Computed values

CrZr6Sb2 (space group P-62m, no. 189)
functional: PBEsol+DMFT
largest long-lived d-shell local moment in the paramagnetic state: 0.471 μB
largest instantaneous d-shell magnetic moment: 2.093 μB
QP mass enhancement: 1.085

MoGeSi (100) surface (space group P4/nmm, no. 129), 3.4 Å film
functional: PBEsol+DMFT
largest long-lived d-shell local moment in the paramagnetic state: 0.125 μB
largest instantaneous d-shell magnetic moment: 1.797 μB

TiAg (space group Pm-3m)
functional: PBEsol+DMFT
largest long-lived d-shell local moment in the paramagnetic state: 0.779 μB
largest instantaneous d-shell magnetic moment: 1.819 μB
QP mass enhancement: 1.781

MnTiHfSr3O9 (space group P3m1, no. 156)
functional: PBEsol+DMFT
largest long-lived d-shell local moment in the paramagnetic state: 2.940 μB
largest instantaneous d-shell magnetic moment: 3.144 μB